{"formula": "L12 Al3Hf", "xc": "PBEsol+SOC", "root mean square Fermi speed [×10⁶ m/s]": 0.88, "coupling weighted logarithmic mean phonon energy [meV]": 21, "coupling weighted root mean square phonon energy [meV]": 26, "lambda times mean square phonon energy [meV²]": 240, "phonon energy below which half of lambda lies [meV]": 24, "highest phonon energy [meV]": 42}
{"formula": "fluorite PaO2", "xc": "r²SCAN", "root mean square Fermi speed [×10⁶ m/s]": 0.28, "coupling weighted logarithmic mean phonon energy [meV]": 35, "coupling weighted root mean square phonon energy [meV]": 41, "lambda times mean square phonon energy [meV²]": 630, "phonon energy below which half of lambda lies [meV]": 44, "highest phonon energy [meV]": 64}